First-principles data

Q: What does DFT (r2SCAN) give for tantalum dioxybromide (TaO$_{2}$Br) [Cmcm]?
A: The atomic volume is 20 A^3/atom.

Task: estimate the Stillinger-Weber (force field) result for HgZn$_{3}$SSe$_{3}$ [Cm].
Answer: atomic volume 23 A^3/atom

Task: estimate the PET-OMat-S (machine-learned potential) result for In$_{2}$GaP$_{2}$As [Immm].
Answer: atomic volume 21 A^3/atom

Q: What does hybrid DFT (HSE06) give for intermetallic Pd$_{3}$Al$_{2}$Sn$_{3}$ [R$\bar{3}$m]?
A: The atomic volume is 19 A^3/atom.

Task: estimate the DFT (LDA) result for TaCu3Al2 [P4/mmm].
Answer: atomic volume 13 A^3/atom

Q: What does PBEsol+D3 give for CsLiZnO$_{2}$ (cesium lithium zinc oxide) [P3m1]?
A: The atomic volume is 14 A^3/atom.

Q: What does MACE-MPA-0+D3(BJ) (machine-learned potential) give for In$_{4}$P$_{2}$BiSb [Pmm2] (under uniaxial strain of -1.5% in the [100] direction)?
A: The atomic volume is 31 A^3/atom.

Task: estimate the BEEF-vdW result for intermetallic Ti$_{2}$Pd$_{3}$Ag [P4mm].
Answer: atomic volume 16 A^3/atom